crystal	space group	measured	functional	remark	result
Al in contact with GaAs(001)	-	Al on GaAs: Schottky barrier for electrons 0.82 eV (film, (001) face, 2e+17 carriers per cm³, n-type, (2x4) As-rich surface, no interfacial superstructure, C-V), Schottky barrier for holes 0.63 eV (300 K, p-type)	r2SCAN with HSE06 band edges	this method failed a lab check: a barrier's change between two contacts on one III–V crystal; this method failed a lab check: a barrier's change between two nitrides or other such compounds on Si or Ge	n-type barrier height 0.59 eV; p-type barrier height 0.64 eV
C6H12N2S4	P-1	-	HSE06+D3(BJ)	-	computed direct band gap 1.428 eV
MnRhTe4	P2/m	-	r2SCAN+rVV10	-	log-log slope of magnetic moment versus volume 0.67; incompressibility K 41.7 GPa
NaGeTe2	P-1	-	r²SCAN	-	cell volume per atom 33.4 Å³ per atom